- Ra2SrNpO6 [P21/c]: r2SCAN+U EFG Vzz (Ra) -13.8 ×10²¹ V/m², EFG asymmetry (Ra) 0.21, EFG Vzz (Sr) -1.50 ×10²¹ V/m², EFG asymmetry (Sr) 0.75, Sr quadrupolar coupling magnitude 11.0 MHz, highest nuclear quadrupole resonance frequency of strontium 1.75 MHz
- TiZn₂O₄ [No. 74]: r2SCAN meta-GGA EFG Vzz (Ti) -3.76 ×10²¹ V/m², EFG asymmetry (Ti) 0.56, Ti quadrupolar coupling magnitude 22.5 MHz, highest nuclear quadrupole resonance frequency of titanium 4.66 MHz
- K₂PdS₄C₄N₄ [No. 14]: r2SCAN meta-GGA EFG Vzz (K) -1.28 ×10²¹ V/m², EFG asymmetry (K) 0.80, K quadrupolar coupling magnitude 1.87 MHz, highest nuclear quadrupole resonance frequency of potassium 1.03 MHz
- Rh₃BaP₂ [No. 12]: r2SCAN meta-GGA EFG Vzz (Ba) -11.4 ×10²¹ V/m², EFG asymmetry (Ba) 0.32, Ba quadrupolar coupling magnitude 64.9 MHz, highest nuclear quadrupole resonance frequency of barium 33.0 MHz
- InFe₂Y [No. 51]: r2SCAN meta-GGA EFG Vzz (Y) 3.56 ×10²¹ V/m², EFG asymmetry (Y) 0.92, EFG Vzz (In) 5.00 ×10²¹ V/m², EFG asymmetry (In) 0.04, In quadrupolar coupling magnitude 93.4 MHz, highest nuclear quadrupole resonance frequency of indium 15.6 MHz
- PbTl₂Ca₇N₂ [No. 65]: r2SCAN meta-GGA EFG Vzz (Pb) -5.85 ×10²¹ V/m², EFG asymmetry (Pb) 0.40, EFG Vzz (N) -0.51 ×10²¹ V/m², EFG asymmetry (N) 0.86, N quadrupolar coupling magnitude 0.252 MHz, highest nuclear quadrupole resonance frequency of nitrogen 0.243 MHz
- Na2C2O4N8·3H2O [C2]: r2SCAN meta-GGA EFG Vzz (Na) -0.62 ×10²¹ V/m², EFG asymmetry (Na) 0.72, Na quadrupolar coupling magnitude 1.57 MHz, highest nuclear quadrupole resonance frequency of sodium 0.848 MHz, EFG Vzz (C) 1.67 ×10²¹ V/m², EFG asymmetry (C) 0.05
- Tl₂Mg₂Ba [No. 139]: r2SCAN meta-GGA EFG Vzz (Ba) 4.23 ×10²¹ V/m², EFG asymmetry (Ba) 0.00, Ba quadrupolar coupling magnitude 24.1 MHz, highest nuclear quadrupole resonance frequency of barium 12.1 MHz, EFG Vzz (Mg) -0.17 ×10²¹ V/m², EFG asymmetry (Mg) 0.00